Formula; Space group; Functional; Result
tungsten vanadium nitride (WVN₂); P6₃/mmc, No. 194; GGA-PBE; cell volume V (8 atoms) 75.60 Å³
TaSn3S2Se6; P2/m; r²SCAN+D3(BJ)+SOC; "cell volume V 300.0 Å³; number of atoms in the cell 12"
BaGe₂O₅ (barium digermanate); C2/c, No. 15; HSE; "cell volume V 413.3 Å³; number of atoms in the cell 32"
niobium tungsten molybdenum sulfide (NbWMo₂S₈); Pm, No. 6; PBE+D3(BJ); "cell volume V 209.1 Å³; number of atoms in the cell 12"
K2ZnMo2O8; P-4; r²SCAN+rVV10; cell volume V (13 atoms) 228.9 Å³
rock-salt RbF; Fm-3m; PBE0; cell volume V (8 atoms) 183.8 Å³
NiAs-type molybdenum mononitride; -; DFT-LDA; cell volume V (Z = 2) 38.76 Å³
BiHgO3; R3; r²SCAN+D4; "cell volume V (hexagonal axes) 442.8 Å³; number of formula units Z 6"
Ca₂PbO₄ (dicalcium lead tetraoxide); Pbam, No. 55; GGA-PBE; cell volume V (Z = 2) 199.6 Å³
Ge₂Si₃; R3m, No. 160; GGA-PBEsol; "cell volume V (hexagonal axes) 640.2 Å³; number of formula units Z 6"
Ga4AlSb5; Imm2; MACE-MPA-0 (machine-learned potential); "cell volume V 596.4 Å³; number of formula units Z 2"
cesium lithium iodide (CsLiI₂); P4/nmm, No. 129; PET-MAD-S 1.6 (machine-learned potential); "cell volume V 332.3 Å³; number of formula units Z 2"
LaLiCdAs2; P3m1; r²SCAN; cell volume V (Z = 1) 120.3 Å³
intermetallic BaSr₂Ga; P4/mmm, No. 123; MACE-MPA-0 (machine-learned potential); "cell volume V 171.7 Å³; number of atoms in the cell 4; volume per atom 42.91 Å³"
Cu₂MgSi₂O₆; R3̄, No. 148; MACE-MPA-0 (machine-learned potential); "cell volume V (hexagonal axes) 429.9 Å³; number of formula units Z 3"
cesium nickel oxide (Cs₂NiO₂); I4/mmm, No. 139; PET-OMat-S (machine-learned potential); "cell volume V (10 atoms) 272.4 Å³; volume per atom 27.24 Å³"